Simulation summary

[PBEsol] Fe2SbAsS2 (P21): unit cell volume = 179.7 Å³, number of formula units Z = 2